Computed values

| Crystal | Space group | Case | Functional | Remark | Result | lab value |
|---|---|---|---|---|---|---|
| fcc Pt(111) on a monoclinic Te2O5(001) substrate | - | - | r²SCAN+rVV10 | - | shortest distance across the interface 2.06 Å; interface dipole Δ -0.23 eV | - |
| MnVO4 | No. 7 | - | r²SCAN+U | - | magnetic moment per atom 0.67 Bohr magnetons per atom | - |
| CaHfV2O8 | No. 119 | - | PBEsol | - | atomic volume 12.4 Å³ per atom | - |
| Ni2Fe3Cr(PO4)6 | No. 146 | - | r²SCAN+U | - | saturation magnetization 0.16 T | - |
| Cs2Ag3HfF12 | C2 | - | r2SCAN | - | atomic volume 19.5 Å³ per atom | - |
| RhIrCuSi | No. 216 | - | r2SCAN | - | atomic volume 12.6 Å³ per atom | - |
| ilmenite-type TiSnO3 | R-3 | - | r2SCAN | - | atomic volume 16.1 Å³ per atom | - |
| LiTi2PbO6 | C2/c | - | MACE-MPA-0 (machine-learned potential) | - | bulk modulus K 71 GPa | - |
| BaAg2GaSn | No. 129 | - | r2SCAN | - | number of 4p electrons per gallium atom in filled states 2.7; occupied Ga 4p band center relative to the Fermi level -2.20 eV; number of 5s electrons per tin atom in filled states 1.7; occupied Sn 5s band center relative to the Fermi level -7.06 eV; number of 5p electrons per tin atom in filled states 3.1; occupied Sn 5p band center relative to the Fermi level -2.46 eV | - |
| F-43m CdS(110) on F-43m AlAs(110) | - | - | r²SCAN+rVV10 | - | separation work 1.68 J m-2; minimum film–substrate interatomic distance 2.30 Å; interface dipole Δ -0.12 eV | - |
| TaFeNi2 | No. 139 | - | PBEsol+DMFT | - | largest lasting magnetic moment of any d shell in the paramagnetic regime 1.224 μB; maximum equal-time d-shell moment 2.034 μB; quasiparticle mass renormalization 2.366 | - |
| MoIr3 | P63/mmc | - | r2SCAN | - | absorption cross section per unit volume of a small sphere in water from 400 to 700 nm 5.9 μm²/μm³; absorption cross section per unit volume of a small sphere in water from 700 to 1350 nm 3.4 μm²/μm³ | - |
| Rh8Al | No. 139 | - | r2SCAN | - | DOS(EF) 1.18 per eV per atom | - |
| Ca4GeN4 | No. 14 | Ni(Ge) center | HSE06 | - | Ec − ε(0/+2) 1.50 eV; ε(-1/0) − Ev 1.27 eV; Ec − ε(-1/0) 1.19 eV | - |
| Ba2AuN | No. 166 | - | r²SCAN+rVV10 | - | effective mass of electrons 0.27 m_e | - |
| TlPmGeCl6 | No. 163 | - | r²SCAN+rVV10 | - | electron effective mass in the ab plane 2.4 m_e; effective electron mass in the c direction 2.1 m_e | - |
| K2UNpS4 | P2/m | - | r²SCAN+rVV10 | - | magnetic moment per atom 0.00 Bohr magnetons per atom | - |
| Zr11Os4 | No. 225 | - | r2SCAN | - | shear modulus G 42.4 GPa; tensile modulus 116 GPa; Poisson's ratio σ 0.37; crystallographic density Dx 9.58 g/cm^3; bulk modulus B 143 GPa; elastic anisotropy index Aᵁ 0.01 | - |
| LaCoIn2Bi | No. 123 | - | r²SCAN+rVV10 | - | heat of formation -0.38 eV per atom | - |
| U4As3N4 | No. 38 | - | r2SCAN | - | magnetic moment per atom 0.52 Bohr magnetons per atom | - |
| Ta4Cr3C7 | No. 146 | - | r2SCAN | - | unit-cell parameter a 8.185 Å; length of lattice vector c 7.562 Å | - |
| RuTeSe | No. 198 | temperature: 600, carriers: holes, doping: 19 | r²SCAN's bands with HSE06's correction to the gap (with spin-orbit coupling) | - | theoretical Eg^SOC 1.16 eV | - |
| BaNb2O3(PO4)2 | No. 167 | - | r2SCAN | - | distance to the convex hull 0.0 meV per atom; cohesive energy per atom 6.17 eV per atom; crystallographic density Dx 4.22 g/cm^3 | - |
| Zr4Pt2NiPd | Pm | +0.8% biaxial strain in the (001) plane | HSE06 | - | atomic volume 18.4 Å³ per atom | - |
| TaPd2Pt4 | No. 12 | - | r2SCAN | - | atomic volume 15.3 Å³ per atom | - |
| Sr3CuIrO6 | No. 15 | - | r²SCAN shifted to the HSE06 gap | - | refractive index extrapolated to infinite wavelength 2.23; clamped-ion dielectric permittivity ε(∞) 4.95; n at 589 nm 2.59; double refraction at long wavelengths 0.303; Δn(589 nm) 1.086; direct-transition absorption onset at α = 1 × 10⁴ cm⁻¹ 1.66 eV | - |
| rutile ZnF2 | - | - | PET-MAD (a learned potential that was trained on r²SCAN), at its own relaxed structure and not DFT's | - | heat of formation -2.61 eV per atom | formation enthalpy -764.4 kJ/mol (298 K, fluorine bomb calorimetry) |
| Sc5MgCo4 | P4/mmm | - | r2SCAN | - | shear modulus G 53.2 GPa; tensile modulus 130 GPa; Poisson's ratio σ 0.23; crystallographic density Dx 4.67 g/cm^3; bulk modulus B 78.3 GPa; elastic anisotropy index Aᵁ 0.14 | - |
| SrCu2 | No. 12 | - | r2SCAN | - | ħω_p 4.37 eV; r.m.s. Fermi speed 5.75 ×10⁵ m/s; bulk resistivity × electron mean free path 15.7 ×10⁻¹⁶ Ω m²; ωp,min 3.18 eV; max. plasma freq. 4.99 eV; product of resistivity and electron mean free path along the most favourable axis 12.6 ×10⁻¹⁶ Ω m² | - |
| Fm-3m TiN(100) on Pnma SrZrO3(010) | - | - | r²SCAN+rVV10 | this method failed a lab check: work of separation | separation work 2.31 J m-2 | - |
| a-(Al0.69Y0.31)2O3 | - | - | r²SCAN+rVV10 | a learned potential made the glass; this method failed its lab check; its conductivities tend to be low | κAF at 300 K 1.08 W/m-K; thermal diffusivity a (T = 300 K) 0.457 mm²/s | - |
| Pt3In2Si | No. 63 | - | r2SCAN | - | shear modulus G 52.3 GPa; tensile modulus 141 GPa; Poisson's ratio σ 0.35; crystallographic density Dx 12.7 g/cm^3; bulk modulus B 152 GPa; elastic anisotropy index Aᵁ 1.5 | - |